Compound; Symmetry; System; Method; Remark; Result; expt.
Sc2Hf8Sn2N9; R-3m; (0001) facet, slab: large; RPBE; -; adsorption energy of O by RPBE 1.50 eV; -
FeRh4Si2; R-3m; (01-12) facet, terminated by a half-occupied layer of Fe, with 2 Rh beneath; r2SCAN; -; outer atoms move out from slab middle (Fe) 0.04 Å; -
Si33.33O66.67 glass; -; selenium at the silicon position, avg. over sites; HSE06; "this method failed its lab check; a learned potential made the glass; HSE06 spreads holes too much in silica"; "effective correlation energy U (charge +1) 0.51 eV; effective correlation energy U (charge 0) 4.38 eV"; -
YPSe2S2; P-1; -; r²SCAN+rVV10; -; mean electron effective mass 0.87 electron masses; -
Tb5DyN6; C2/m; -; r²SCAN shifted to the HSE06 gap; 4f levels left out; "theoretical onset above band gap 0.37 eV; onset of direct absorption at 10 per μm 1.24 eV; direct absorption at 589 nm 22 per μm; efficiency of an ideal solar cell 0.5 μm thick by direct absorption 19.4 %"; -
amorphous Si40B37C23 at 2.239 g/cm³; -; -; r²SCAN+rVV10; a learned potential made the glass; "Young's modulus 161.281 GPa; mean bond length 1.945 Å; formation energy 0.349 eV/atom; pressure -6.141 GPa"; -
Ba5Sn2As; I4/mcm; -; r2SCAN; -; "plasma frequency 0.33 eV; rms Fermi velocity 2.68 ×10⁵ m/s; lowest plasma frequency 0.23 eV; highest plasma frequency 0.46 eV; resistivity times mean free path along best axis 891 ×10⁻¹⁶ Ω m²; spin polarisation of current 95 %"; -
Hf2Sn; I4/mcm; -; MS-B86bl; -; "reflectance at 589 nm 48.49 %; refractive index at 589 nm 3.688; extinction coefficient at 589 nm 2.581; refractive index at 193 nm 1.898; extinction coefficient at 193 nm 2.979"; -
K2Ni2NpSe4; C2/m; -; HSE06; -; theoretical gap of one spin 2.65 eV; -
CsDyCdSe3; Cmcm; -; r²SCAN+rVV10; 4f levels left out; "energy above hull 0.0 meV/atom; density 5.77 g/cm³"; density = 5.755 g/cm³ (orthorhombic, 153 K, X-ray density)
GaAl2N3; Cmc2_1; (010) facet; r2SCAN; -; surface energy 2.23 J/m²; -
CaPd3Au2; P6/mmm; -; r2SCAN; -; states at Fermi level with spin-orbit coupling 0.48 per eV per atom; -
ZrRhPdAl; I-4m2; (100) facet, 6.2 Å thick; SCAN+rVV10; -; work function 4.10 eV; -
MgRh4Ga3; R-3m; -; r2SCAN; metallic, and in good metals electrons carry most of the heat; "electronic thermal conductivity by Wiedemann Franz at 300 K 170 W/(m K); bulk over shear modulus 2.03; longitudinal sound speed 5.70 km/s; transverse sound speed 3.11 km/s; mean sound speed 3.46 km/s; Debye temperature 431 K; minimum lattice thermal conductivity 1.2 W/(m K)"; -
Rb3NpSb2Te6; C2/m; -; r²SCAN+rVV10; -; "field gradient Vzz (Sb) -2.30 ×10²¹ V/m²; field gradient's asymmetry (Sb) 0.01; quadrupole coupling size (Sb) 30.1 MHz; highest NQR line (Sb) 9.04 MHz"; -
LiLaO2; P2_1/c; -; HSE06; -; theoretical least direct gap 5.47 eV; -
Sc5CSe4; I4/m; neutral scandium-site vacancy (6-fold site), 30-atom simulation cell, with respect to the elemental phases; AM05; doubtful: it includes the strain energy of another functional's geometry; formation energy 2.26 eV; -
Sr2TiO(PO4)2; Cc; holmium at the strontium position, 4a position (0, 0.38, 0.5), optimal growth conditions for forming this defect; r²SCAN with HSE06 band edges; further charges may be stable; "formation energy with Fermi level at valence band top (charge +1) -2.90 eV; formation energy with Fermi level at valence band top (charge 0) 0.55 eV"; -
Nb2Pt9Zn; P4/mmm; -; r2SCAN; -; volume 15.4 Å³ per atom; -
Be2Hg2Zn3Te7; R3m; -; r²SCAN+rVV10; -; hole mass (harmonic mean over directions) 0.258 m_e; -
BaSrPd2; Pmc2_1; -; r2SCAN; -; "colour CIELAB (L*) 70; colour CIELAB (a*) 3; colour CIELAB (b*) 0.00; colour CIELAB (C*) 3"; -
YMg6Zr; P4/mmm; -; r2SCAN; -; "states at the Fermi level per eV per atom of its element (Y 4d) 0.37; states at the Fermi level per eV per atom of its element (Zr 4d) 0.61"; -
monoclinic HfO2; -; carbon at the oxygen position neighboring lanthanum at the hafnium position; r2SCAN; "the host may rearrange around C_O–La_Hf(+5); C_O–La_Hf(+5) may not be converged; the host may rearrange around C_O(+6); C_O(+6) may not be converged"; binding energy (positive if they attract) (C_O(+6) + La_Hf(-1) → C_O–La_Hf(+5)) 2.04 eV; -
L12 HoAl3; -; -; r²SCAN with spin–orbit coupling; The undoped crystal's own electrons and holes change the coefficient by 10 μV/K or more up to 10²¹ per cm³ at 300 K, up to 10²¹ at 600 K and up to 10²¹ at 900 K, and the second set's often at heavier doping and lower temperature too. Those values, of which some even have their sign reversed, hang on the overlap, and on giving electrons and holes the same relaxation time. r2SCAN can close a real gap. In the DFT code and without spin-orbit coupling, HSE06 gives these bands no gap; "undoped Seebeck coefficient (300 K) 0 μV/K; undoped Seebeck coefficient (600 K) 0 μV/K; undoped Seebeck coefficient (900 K) -1 μV/K"; -
Mg3Cd3Se2Te4; P3m1; -; r2SCAN; -; "lowest optical phonon at the zone centre (negative if imaginary) 20.80 cm⁻¹; mean electronic relative permittivity 5.851; long-wavelength refractive index (mean over directions) 2.419"; -
B2 TiOs; Pm-3m; -; r2SCAN; -; "states at the Fermi level per eV per atom of its element (Ti 3d) 0.16; states at the Fermi level per eV per atom of its element (Os 5d) 0.062"; -
LaCoNiSi2; I-4m2; -; r2SCAN; -; "permittivity at 633 nm (ε1) 1.4; permittivity at 633 nm (ε2) 13"; -
Rh2PtZn; Cm; -; r2SCAN; -; states at the Fermi level 0.82 per eV per atom; -
Au(111) (Fm-3m)/LaPd3(111) (Pm-3m) junction; -; -; r²SCAN+rVV10; -; "work of separation 2.78 J/m²; shortest distance across 2.82 Å; contact potential 1.48 eV"; -
C7H7N3; Pca2_1; -; r²SCAN+rVV10; -; "nearest neighbours (H–N) 1.01 Å; nearest neighbours (C–H) 1.08 Å; nearest neighbours (C–N) 1.16 Å; nearest neighbours (C–C) 1.38 Å"; -
Sr7Hf(BO3)6; R-3; oxygen-site vacancy, 18f site at (0.01, 0.74, 0.8); HSE06; -; "transition level above valence band (+2/+1) 3.07 eV; transition level below conduction band (+2/+1) 3.05 eV; transition level above valence band (+1/0) 3.48 eV; transition level below conduction band (+1/0) 2.65 eV; transition level above valence band (0/-1) 5.81 eV; transition level below conduction band (0/-1) 0.32 eV"; -
Rb4Ce3ScS8; R-3m; -; r²SCAN+rVV10; -; formation energy -2.08 eV per atom; -